With r²SCAN+rVV10, we obtain for In₄Au₄K (space group P4₂/nmc, tetragonal) a magnetic moment of 0.00 μB/formula unit. With r2SCAN meta-GGA, we obtain for K2Hf4Sb4ON (space group P4/mmm) a total magnetic moment per formula unit of 0.00 μB. Calculations on NaCaSb (space group F-43m) with r²SCAN+rVV10 yield a total magnetic moment of 0.00 μB/formula unit. With r²SCAN+D4, we obtain for SbS₃F₅ (space group P1, triclinic) a total spin moment of 0.00 μB per formula unit.